DFT-r2SCAN run on BaEuAg2 (Pmn21) finished: N_5d(E_F) of Ba in states/(eV·Ba atom) = 0.85, N_5d(E_F) of Eu in states/(eV·Eu atom) = 0.72, N_4f(E_F) of Eu in states/(eV·Eu atom) = 0.21, N_4d(E_F) of Ag in states/(eV·Ag atom) = 0.026